DFT results

Crystal; Space group; Method; Formation energy from the elements [eV/atom]
Na2Cu2Si4O11·2H2O; P-1, triclinic; r2SCAN+U; -2.1
MgAg2Cu; I-4m2, tetragonal; DFT (r2SCAN); -0.1
RbCu2Br3; Cmcm; r2SCAN+rVV10; -0.9
SrMg2(AsO4)2; P-1; DFT (r2SCAN); -2.3